Calculated properties

Nb₂CuNaO₆ in R3, rhombohedral
functional: AM05
cell volume V (hexagonal axes): 341.4 Å³
number of atoms in the cell: 30
volume per atom: 11.38 Å³

beryllium fluoride in I4̄, tetragonal
functional: DFT (PBE)
unit-cell volume: 597.9 Å³
number of formula units Z: 10
volume per atom: 19.93 Å³